First-principles data

Formula & Space group & Theory & Result \\
\hline
PtAsS & Pmn21 & LDA & unit cell volume (Z = 2) 107.3 Å³ \\
Li3Ni4SbO8 & C2/m & r2SCAN+rVV10 & unit cell volume 292.8 Å³; number of formula units Z 2 \\
Ti2WNi & Cmmm & EAM (force field) & unit cell volume (Z = 2) 124.7 Å³; volume per atom 15.59 Å³ \\
VBr2 (vanadium(II) bromide) & P312 & r2SCAN+rVV10 & unit cell volume 219.2 Å³; number of formula units Z 3 \\